First-principles data

compound, space group, system, method, remark, result
GaFeMoC, P-3m1, -, PBEsol, -, bulk modulus 204 GPa
V2MgO6, C2/c, hole carriers, r2SCAN + spin-orbit coupling, -, Seebeck coefficient at 900 K (doping 1e+18 per cm³) 818 μV/K; Seebeck coefficient at 900 K (doping 1e+19 per cm³) 619 μV/K; Seebeck coefficient at 900 K (doping 1e+20 per cm³) 422 μV/K; Seebeck coefficient at 900 K (doping 1e+21 per cm³) 228 μV/K
V2MgI6, C2/m, -, PET-OMat-S+D3(BJ) (machine-learned potential), -, lowest optical phonon at the zone centre (negative if imaginary) 44.67 cm⁻¹
Sn8MgSr2, P4/mmm, -, r2SCAN, -, field gradient Vzz (Mg) 0.09 ×10²¹ V/m²; field gradient's asymmetry (Mg) 0.00; quadrupole coupling size (Mg) 0.415 MHz; highest NQR line (Mg) 0.125 MHz
CuPd4La2Si3, P-4m2, -, r2SCAN, -, field gradient Vzz (La) -4.43 ×10²¹ V/m²; field gradient's asymmetry (La) 0.02; quadrupole coupling size (La) 22.1 MHz; highest NQR line (La) 4.73 MHz; field gradient Vzz (Cu) 4.47 ×10²¹ V/m²; field gradient's asymmetry (Cu) 0.00
ZrBaS3, Pm-3m, -, r2SCAN+rVV10, -, distance to the next valence band 0.00 eV
Sr2CaTeO6, P21/c, at 600 K, r2SCAN, -, cubic forces at classical thermal displacements percent of harmonic 20; four phonon percent of heat carrying phonons scattering 18; tunnelling percent of conductivity 30
BaTi2O5, C2/m, electrons, HSE06 + spin-orbit coupling, -, Seebeck coefficient at 600 K (doping 1e+18 per cm³) -586 μV/K; Seebeck coefficient at 600 K (doping 1e+19 per cm³) -389 μV/K; Seebeck coefficient at 600 K (doping 1e+20 per cm³) -201 μV/K; Seebeck coefficient at 600 K (doping 1e+21 per cm³) -63 μV/K
Sr2Pt3GaSi4, P-4m2, -, r2SCAN, "metallic, and in good metals electrons carry most of the heat", bulk over shear modulus 2.65; longitudinal sound speed 4.55 km/s; transverse sound speed 2.28 km/s; mean sound speed 2.56 km/s; Debye temperature 288 K; minimum lattice thermal conductivity 0.72 W/(m K)
SmCuTeS, Pbca, -, r2SCAN, -, distance to the next valence band 0.00 eV
Sr3B6O13H2, P-1, -, r2SCAN, -, energy above hull 0.0 meV/atom; cohesive energy 6.21 eV/atom; density 3.57 g/cm³
Ir3Nb2Mg, P4/mmm, -, r2SCAN, -, interband ε2 (3 eV) 21; interband ε2 (5 eV) 13
La3NBr6, Pbca, -, r2SCAN+rVV10 shifted to the HSE06 gap, -, onset of direct absorption at 1 per μm 4.40 eV; calculated onset above band gap 0.10 eV; onset of direct absorption at 10 per μm 4.71 eV; direct absorption at 589 nm 0.00 per μm; efficiency of an ideal solar cell 0.5 μm thick by direct absorption 0.0 %
CoPt3/GaN(000-1) contact, -, -, r2SCAN with HSE06 band edges, this method failed its lab check, electron barrier 0.99 eV; hole barrier 2.16 eV
B2 RuSi, -, single gallium impurity atom, r2SCAN, it replaces Si; with a chemical potential of -1.3 eV for the replaced atom, heat of solution from its element -1.18 eV
tetragonal InAgS2, -, "Ag/In site exchange, charge: 0", r2SCAN, -, energy to exchange two nearby atoms 1.24 eV
MoSrSbO6, P-31c, at 600 K, r2SCAN+U, -, lattice thermal conductivity (a) 2.1 W/(m K); lattice thermal conductivity (b) 2.1 W/(m K); lattice thermal conductivity (c) 1.2 W/(m K)
Pb2Cm2O7, Fd-3m, -, r2SCAN, -, energy above hull 0.0 meV/atom; cohesive energy 5.21 eV/atom; density 10.6 g/cm³; net moment 0.00 μB per formula unit; formation energy with spin-orbit coupling -2.141 eV/atom
C6H6CuN5, Pmmn, -, r2SCAN+rVV10, -, "electrons per atom (filled shells, H 1s) 0.6; band centre from the valence band top (filled shells, H 1s) -6.71 eV"
VHfAlO6, P2_1/c, -, r2SCAN, -, formation energy -3.09 eV per atom
amorphous 63SiO2–37ZnO (mol%), -, -, r2SCAN+rVV10, a learned potential made the glass, Cahill-Pohl minimum thermal conductivity at 300 K 0.94 W/(m K); Cahill-Pohl minimum thermal conductivity at high temperature 1.1 W/(m K); longitudinal speed of sound 5.09 km/s; transverse speed of sound 2.87 km/s
GeSe1.25S0.75, I-42d, random solid solution, HSE06, -, "gaps to the conduction edge at other points (near k = (0.23, 0, 1)) 2.81 eV; gaps to the conduction edge at other points (zone-boundary point k = (0.5, 0.5, 0)) 2.99 eV"
Pd2BaP2, P4/mmm, -, r2SCAN, -, resistivity at 300 K 17.0 μΩ cm
U2PH2S, P-3m1, -, r2SCAN, -, unscreened plasma energy of free electrons 0.87 eV; least unscreened plasma energy over polarisations 0.37 eV; lowest plasmon 18.05 eV; sunlight absorbed by an opaque piece 67 %; daylight through a 10 nm film 57 %; width of hyperbolic range 0.00 eV
2D heterostructure SnSe2/HfSeS, -, -, r2SCAN+rVV10 with HSE06 band edges, this method failed a lab check: barrier for holes, hole barrier from the lower sheet into the upper 0.368 eV
MgNbRuNi, F-43m, -, SevenNet-l3i5 (machine-learned potential), -, volume 15.0 Å³ per atom
MnCoO3, R-3, at 300 K, r2SCAN+U, -, frequency below which heat is carried (50%) 90 cm-1; frequency below which heat is carried (90%) 206 cm-1
CuBi5S8, F-43m, -, r2SCAN+rVV10, -, calculated band gap 1.24 eV
Am3O3S, R-3, -, r2SCAN, -, field gradient Vzz (O) 0.68 ×10²¹ V/m²; field gradient's asymmetry (O) 0.76; quadrupole coupling size (O) 0.422 MHz; highest NQR line (O) 0.116 MHz; field gradient Vzz (S) 2.61 ×10²¹ V/m²; field gradient's asymmetry (S) 0.00
HfO2, Pca2_1, defect pair of a scandium substitutional on hafnium and a lanthanum substitutional on hafnium (Sc_{Hf}–La_{Hf}), PBE0, the host may rearrange around La_Hf–Sc_Hf(+1); the host may rearrange around La_Hf–Sc_Hf(0), transition level above valence band (+1/0) 0.90 eV
Fe3Ta2La, P4/mmm, -, r2SCAN, -, net magnetic moment 0.26 μB per atom
HfTiCu, I4mm, -, r2SCAN, -, interband ε2 (3 eV) 14; interband ε2 (5 eV) 9.9